{"formula": "tetragonal cerium hafnium zirconium oxide (CeHf3Zr4O16)", "sg": "I-4m2, No. 119", "xc": "r2SCAN meta-GGA", "total spin moment [μB/formula unit]": 0.00}
{"formula": "orthorhombic CrZrS2Br2", "sg": "Pmm2, No. 25", "xc": "r²SCAN+rVV10", "total magnetic moment per formula unit [μB]": 3.01}
{"formula": "trigonal scandium magnesium nitride (Sc2Mg2N)", "sg": "P-3m1, No. 164", "xc": "vdW-DF-cx", "total magnetic moment per formula unit [μB]": 0.00}
{"formula": "tetragonal AgZn2BS4", "sg": "I-4, No. 82", "xc": "r2SCAN meta-GGA", "total spin moment [μB per formula unit]": 0.00}
{"formula": "Sr6CaZr(BO3)6", "sg": "R-3", "xc": "HSE06 hybrid DFT", "net moment per formula unit [μB]": 0.00}
{"formula": "hexagonal titanium chromium molybdenum nitride (Ti3CrMo2N6)", "sg": "P-6, No. 174", "xc": "AM05", "total spin moment per formula unit [μB]": 0.07}
{"formula": "SrCuO6I", "sg": "P312", "xc": "r2SCAN meta-GGA", "remark": "other calculations of this phase find no net moment", "total magnetic moment per formula unit [μB]": 2.00}
{"formula": "tetragonal strontium platinum silicide (SrPtSi3)", "sg": "I4mm, No. 107", "xc": "r2SCAN meta-GGA", "net moment [μB/formula unit]": 0.00}
{"formula": "tetragonal Nb2MnCo9 intermetallic", "sg": "P4/mmm, No. 123", "xc": "r2SCAN meta-GGA", "total spin moment per formula unit [μB]": 13.14}
{"formula": "BaNi2F6", "sg": "Pnma", "xc": "r²SCAN+U", "total magnetization [μB per formula unit]": 0.00}
{"formula": "tetragonal NiPd2Fe intermetallic", "sg": "P4/mmm, No. 123", "xc": "TM", "total magnetic moment per formula unit [μB]": 4.62}
{"formula": "CsCoTiF7", "sg": "Cmcm", "xc": "r2SCAN meta-GGA", "remark": "another spin order may be lower", "magnetic moment per formula unit [μB]": 3.0}
{"formula": "orthorhombic iron tantalum oxide (FeTaO4)", "sg": "Cmm2, No. 35", "xc": "DFT-LDA", "remark": "not the ground state", "magnetic moment [μB/formula unit]": 3.68}
{"formula": "Ba3Ir(CN)3", "sg": "R-3c", "xc": "r2SCAN meta-GGA", "magnetic moment per formula unit [μB]": 0.00}
{"formula": "rhombohedral Y2(CN2)3", "sg": "R-3c, No. 167", "xc": "r2SCAN meta-GGA", "magnetic moment [μB per formula unit]": 0.00}
{"formula": "C4H12Br4FeAs", "sg": "F-43m", "xc": "LDA+U", "remark": "another spin order may be lower", "magnetic moment per formula unit [μB]": 5.00}